Calculated properties

Task: estimate the r2SCAN meta-GGA result for hexagonal LuHPo (P-6m2).
Answer: average atomic basin volume of lutetium from Bader analysis 14.9 Å^3, average atomic basin volume of hydrogen from Bader analysis 8.5 Å^3 and average atomic basin volume of polonium from Bader analysis 35.5 Å^3

Task: estimate the r2SCAN meta-GGA result for ZnTe (F-43m).
Answer: hole effective mass in the Fröhlich model 0.49 m_e and Fröhlich effective mass for electrons 0.12 m_e

Task: estimate the r2SCAN meta-GGA result for orthorhombic CaCuScTeS2 (Cmcm).
Answer: mean atomic volume 22.6 Å3/atom

Q: What does r2SCAN+rVV10 with HSE06 band edges give for interstitial Se in Zn3Te2Se (Cc)?
A: The (2+/+) defect level above the top of the valence band is 0.21 eV, the (2+/+) defect level below the bottom of the conduction band is 2.02 eV, the (+/0) defect level above the top of the valence band is 0.25 eV, the (+/0) defect level below the bottom of the conduction band is 1.97 eV, the (0/-) defect level above the top of the valence band is 2.18 eV and the (0/-) defect level below the bottom of the conduction band is 0.04 eV.

Q: What does HSE06 hybrid DFT give for a defect pair of an O vacancy and Nb replacing Zr in monoclinic ZrO2 (P21/c) (remark: another spin is within 0.1 eV)?
A: The total magnetic moment in charge state -3 is 0 Bohr magnetons.

Task: estimate the HSE06 hybrid DFT result for tetragonal ordered Ge0.25Si0.75C (I-42m).
Answer: ΔEf -0.11 eV atom⁻¹

Q: What does r2SCAN+rVV10 give for monoclinic NbS2Br2 (C2/m) (at a temperature of 300 K)?
A: The percentage ratio of third-order to harmonic forces under classical thermal sampling is 15, the four-phonon share of heat-carrying phonon scattering in per cent is 6 and the Wigner coherence term as a percentage of total κL is 2.

Task: estimate the r2SCAN meta-GGA result for CrNi2Ga2 (Cmmm).
Answer: ΔEf -0.27 eV atom⁻¹

Task: estimate the r2SCAN meta-GGA result for monoclinic InNbO4 (C2/m).
Answer: second-order elastic constant C46 2.5 GPa

Task: estimate the HSE06 hybrid DFT result for rhombohedral ZrSnCl6 (R-3).
Answer: calculated E_gap 3.09 eV

Q: What does r2SCAN meta-GGA give for a film of Ta on BP(001)?
A: The specific interface energy γi is 0.225 J/m².

Task: estimate the r2SCAN+rVV10 shifted to the HSE06 gap result for triclinic C14H24Cu2O18 (P-1).
Answer: refractive index at 589 nm in a direction 48° from the a axis 1.55, refractive index n at 27° from [010] (λ = 589 nm) 1.77 and principal refractive index at 589 nm (axis inclined 43° to c) 1.81